First-principles data

| Crystal | Space group | Functional | Remark | Result |
|---|---|---|---|---|
| tetragonal Mg2Pt3W | #123 | DFT (PBEsol) | - | conventional cell volume 91.76 Å³; number of atoms in the cell 6; volume per atom 15.29 Å³ |
| rhombohedral Li2Os3V3 | #155 | r2SCAN meta-GGA | - | cell volume V (hexagonal axes, 24 atoms) 306.2 Å³ |
| rhombohedral Al3In2Sb5 | #166 | DFT (PBEsol) | - | cell volume V (hexagonal axes) 745.7 Å³; number of formula units Z 3 |
| hexagonal NiSn | #194 | r2SCAN meta-GGA | - | cell volume V (4 atoms) 68.00 Å³; volume per atom 17.00 Å³ |
| hexagonal Sb3SiZr5 | #193 | r2SCAN meta-GGA | - | conventional cell volume 378.0 Å³; number of formula units Z 2 |
| SrPdIn6 | P4/mmm | r2SCAN+rVV10 | - | cell volume V 204.4 Å³; number of atoms in the cell 8 |
| hexagonal calcium telluride | #194 | vdW-DF-C09 | - | unit-cell volume 125.7 Å³; number of atoms in the cell 4 |
| potassium chloride | - | PET-MAD-S 1.6 (machine-learned potential) | - | conventional cell volume (Z = 4) 248.6 Å³ |
| β-quartz silicon dioxide | - | r2SCAN meta-GGA | - | volume of the unit cell 123.0 Å³; number of formula units Z 3 |
| cubic Ba2O6SbSn | #225 | OFR2 | - | volume of the conventional unit cell 584.5 Å³; number of formula units Z 4 |
| rhombohedral perovskite LAO | - | AM05 | - | cell volume (hexagonal axes, 30 atoms) 326.2 Å³ |
| cubic AsRhTh | #216 | revM06 | - | volume of the conventional unit cell 272.0 Å³; number of formula units Z 4 |
| orthorhombic PdRh3Sb2 | #26 | r2SCAN meta-GGA | - | volume of the conventional unit cell 198.1 Å³; number of formula units Z 2 |
| tetragonal FrK2NbO4 | #121 | HSE06 hybrid DFT | - | cell volume V (16 atoms) 358.0 Å³ |
| orthorhombic Bi2Hf | #62 | DFT (PBEsol) | - | unit cell volume (Z = 4) 309.2 Å³; volume per atom 25.77 Å³ |
| RbCu3S2 | C2/m | r2SCAN+rVV10 | - | cell volume V 436.5 Å³; number of atoms in the cell 24; volume per atom 18.19 Å³ |
| monoclinic CN5Nb2Ta4 | #6 | DFT (PBE) | - | conventional cell volume (Z = 1) 139.9 Å³ |
| tetragonal Al2GaInN4 | #111 | DFT-LDA | - | unit-cell volume (8 atoms) 92.60 Å³ |
| Mg2TeS | P-4m2 | AM05 | - | unit cell volume 111.3 Å³; number of formula units Z 1 |
| hexagonal Ni3Sc5 | #193 | r2SCAN meta-GGA | - | volume of the unit cell 286.6 Å³; number of atoms in the cell 16 |
| rhombohedral silver bismuth selenide | #166 | DFT (PBEsol) | - | unit cell volume (hexagonal axes, 12 atoms) 285.1 Å³; volume per atom 23.76 Å³ |
| TiCoGa2 | Cmcm | MACE-MPA-0 (machine-learned potential) | - | unit cell volume 226.2 Å³; number of formula units Z 4; volume per atom 14.14 Å³ |
| orthorhombic Cd2Te3Zn | #44 | MACE-MPA-0 (machine-learned potential) | - | unit-cell volume (Z = 2) 411.3 Å³ |
| trigonal AlAs3Ga5Sb3 | #156 | revPBE0 | - | unit-cell volume 313.9 Å³; number of atoms in the cell 12; volume per atom 26.16 Å³ |
| monoclinic Ga2InP2Sb | #8 | r2SCAN meta-GGA | - | unit cell volume 597.2 Å³; number of formula units Z 4 |
| orthorhombic GaInNSb | #25 | MACE-MPA-0 (machine-learned potential) | doubtful: it relaxed to a cell whose proportions differ from the given one's by over 8% | unit-cell volume 86.01 Å³; number of formula units Z 1 |
| Au4In3Sb3 | P3m1 | SevenNet-l3i5 (machine-learned potential) | - | volume of the conventional unit cell 249.3 Å³; number of formula units Z 1; volume per atom 24.93 Å³ |
| Ba2Pd | Fm-3m | r2SCAN+rVV10 | - | volume of the unit cell 454.8 Å³; number of formula units Z 4; volume per atom 37.90 Å³ |
| cubic strontium pyroantimonate | #227 | r2SCAN meta-GGA | - | volume of the unit cell 1190 Å³; number of formula units Z 8 |
| Mn3Pd2Au | Cmmm | MACE-MPA-0 (machine-learned potential) | doubtful: it relaxed to a cell whose proportions differ from the given one's by over 8% | unit-cell volume (12 atoms) 187.8 Å³ |
| T2-phase sodium niobium oxide | - | MACE-MPA-0 (machine-learned potential) | - | volume of the conventional unit cell (Z = 2) 124.7 Å³; volume per atom 12.47 Å³ |
| PdSnF6 | I4/m | r2SCAN meta-GGA | - | unit-cell volume 263.2 Å³; number of formula units Z 2 |